First-principles data

DFT (PBEsol) gives MgS (magnesium monosulfide) (P63mc) a cell volume (Z = 8) of 360.6 Å³.
r2SCAN meta-GGA predicts that CrMn3Co2Ge2 (P-4m2) has a cell volume (8 atoms) of 98.00 Å³ and a volume per atom of 12.25 Å³.
r²SCAN+rVV10 gives SrPbBr2Cl2 (P-4m2) a cell volume of 183.4 Å³ and a number of formula units Z of 1.
r²SCAN+rVV10 gives LiSn (Pm-3m) a cell volume of 39.54 Å³ and a number of formula units Z of 1.